Computed values

crystal & symmetry & method & volume of the conventional unit cell [Å³] & number of formula units Z \\
\hline
carborundum & P$\bar{6}$m2 & RPBE & 18.71 & 1 \\